Simulation summary

Ho2CrO6 (C2/c) | a learned potential, quasi-harmonic to first order, on a structure that the potential relaxed and DFT didn't | mean linear thermal expansion at 300 K by a learned potential 11.6 10⁻⁶/K | mean linear thermal expansion from 300 to 1000 K by a learned potential 12.7 10⁻⁶/K | mean Grüneisen parameter at 300 K by a learned potential 1.74 | thermal pressure coefficient at 300 K by a learned potential 4.56 MPa/K
FeSi-type PdGa | a learned potential, quasi-harmonic to first order, on a structure that the potential relaxed and DFT didn't | mean linear thermal expansion at 300 K by a learned potential 12.9 10⁻⁶/K | mean linear thermal expansion from 300 to 1000 K by a learned potential 13.3 10⁻⁶/K | mean Grüneisen parameter at 300 K by a learned potential 2.15 | thermal pressure coefficient at 300 K by a learned potential 5.83 MPa/K | thermal expansion along a at 300 K by a learned potential 12.9 10⁻⁶/K | thermal expansion along b at 300 K by a learned potential 12.9 10⁻⁶/K
LaPdGe (Pnma) | a learned potential, quasi-harmonic to first order, on a structure that the potential relaxed and DFT didn't | mean linear thermal expansion at 300 K by a learned potential 15.9 10⁻⁶/K | mean Grüneisen parameter at 300 K by a learned potential 2.27 | thermal pressure coefficient at 300 K by a learned potential 4.28 MPa/K | thermal expansion along a at 300 K by a learned potential 31.6 10⁻⁶/K | thermal expansion along b at 300 K by a learned potential 7.8 10⁻⁶/K | thermal expansion along c at 300 K by a learned potential 8.3 10⁻⁶/K
VNiP (P-62m) | a learned potential, quasi-harmonic to first order, on a structure that the potential relaxed and DFT didn't | mean linear thermal expansion at 300 K by a learned potential 9.4 10⁻⁶/K | mean linear thermal expansion from 300 to 1000 K by a learned potential 10.4 10⁻⁶/K | mean Grüneisen parameter at 300 K by a learned potential 1.86 | thermal pressure coefficient at 300 K by a learned potential 5.75 MPa/K | thermal expansion along a at 300 K by a learned potential 11.1 10⁻⁶/K | thermal expansion along b at 300 K by a learned potential 11.1 10⁻⁶/K
PrRuC2 (Amm2) | PET-OMat, quasi-harmonic to first order (on a structure that the potential relaxed and DFT didn't) | mean linear thermal expansion at 300 K by a learned potential 10.4 10⁻⁶/K | mean Grüneisen parameter at 300 K by a learned potential 2.25 | thermal expansion along a at 300 K by a learned potential 17.8 10⁻⁶/K | thermal expansion along b at 300 K by a learned potential -19.7 10⁻⁶/K | thermal expansion along c at 300 K by a learned potential 33.1 10⁻⁶/K
Na2LiNdBi2 (P3m1) | PET-OMat, quasi-harmonic to first order (on a structure that the potential relaxed and DFT didn't) | mean linear thermal expansion at 300 K by a learned potential 11.5 10⁻⁶/K | mean Grüneisen parameter at 300 K by a learned potential 0.53 | thermal expansion along a at 300 K by a learned potential 20.9 10⁻⁶/K | thermal expansion along b at 300 K by a learned potential 20.9 10⁻⁶/K | thermal expansion along c at 300 K by a learned potential -7.2 10⁻⁶/K
Zr3Ni3Sb4 (I-43d) | a learned potential, quasi-harmonic to first order, on a structure that the potential relaxed and DFT didn't | mean linear thermal expansion at 300 K by a learned potential 10.5 10⁻⁶/K | mean linear thermal expansion from 300 to 1000 K by a learned potential 10.9 10⁻⁶/K | mean Grüneisen parameter at 300 K by a learned potential 1.97 | thermal pressure coefficient at 300 K by a learned potential 4.16 MPa/K | thermal expansion along a at 300 K by a learned potential 10.5 10⁻⁶/K | thermal expansion along b at 300 K by a learned potential 10.5 10⁻⁶/K
Li9Zn2P2F7 (P4/nmm) | a learned potential, quasi-harmonic to first order, on a structure that the potential relaxed and DFT didn't | mean linear thermal expansion at 300 K by a learned potential 28.7 10⁻⁶/K | mean Grüneisen parameter at 300 K by a learned potential 1.62 | thermal pressure coefficient at 300 K by a learned potential 5.30 MPa/K | thermal expansion along a at 300 K by a learned potential 28.7 10⁻⁶/K | thermal expansion along b at 300 K by a learned potential 28.7 10⁻⁶/K | thermal expansion along c at 300 K by a learned potential 28.6 10⁻⁶/K
NbP4 (C2/c) | a learned potential, quasi-harmonic to first order, on a structure that the potential relaxed and DFT didn't | mean linear thermal expansion at 300 K by a learned potential 5.2 10⁻⁶/K | mean linear thermal expansion from 300 to 1000 K by a learned potential 6.1 10⁻⁶/K | mean Grüneisen parameter at 300 K by a learned potential 1.00 | thermal pressure coefficient at 300 K by a learned potential 2.00 MPa/K
Pa2Rh3Pd3 (Im-3m) | PET-MAD, quasi-harmonic to first order, on a structure that the potential relaxed and DFT didn't | mean linear thermal expansion at 300 K by a learned potential 7.1 10⁻⁶/K | mean linear thermal expansion from 300 to 1000 K by a learned potential 7.3 10⁻⁶/K | mean Grüneisen parameter at 300 K by a learned potential 1.81 | thermal pressure coefficient at 300 K by a learned potential 4.31 MPa/K | thermal expansion along a at 300 K by a learned potential 7.1 10⁻⁶/K | thermal expansion along b at 300 K by a learned potential 7.1 10⁻⁶/K
Nb3AsTe3 (P63/m) | a learned potential, quasi-harmonic to first order, on a structure that the potential relaxed and DFT didn't | mean linear thermal expansion at 300 K by a learned potential 8.5 10⁻⁶/K | mean linear thermal expansion from 300 to 1000 K by a learned potential 8.8 10⁻⁶/K | mean Grüneisen parameter at 300 K by a learned potential 1.19 | thermal pressure coefficient at 300 K by a learned potential 1.97 MPa/K | thermal expansion along a at 300 K by a learned potential 5.9 10⁻⁶/K | thermal expansion along b at 300 K by a learned potential 5.9 10⁻⁶/K
Al5Si5C6N4 (P3m1) | a learned potential, quasi-harmonic to first order, on a structure that the potential relaxed and DFT didn't | mean linear thermal expansion at 300 K by a learned potential 2.6 10⁻⁶/K | mean linear thermal expansion from 300 to 1000 K by a learned potential 4.5 10⁻⁶/K | mean Grüneisen parameter at 300 K by a learned potential 0.72 | thermal pressure coefficient at 300 K by a learned potential 1.64 MPa/K | thermal expansion along a at 300 K by a learned potential 2.6 10⁻⁶/K | thermal expansion along b at 300 K by a learned potential 2.6 10⁻⁶/K